Computed values

Formula	Space group	System	Theory	Result
monoclinic C2H6Zn	P21/c	at 2 GPa	HSE12	effective mass of electrons 0.93 m_e
La2MgAg3Ga4	P-4m2	-	DFT (r2SCAN)	V/N 21.5 Å^3/atom
monoclinic TaInSr2O6	C2/m	Sn on the In site (Sn_In), in the growth that favours it most	r²SCAN with HSE06 band edges	formation energy (charge +1, Fermi level at VBM) -3.51 eV
α-Mg2C3	-	-	hybrid DFT (HSE06)	calculated lowest direct bandgap 3.52 eV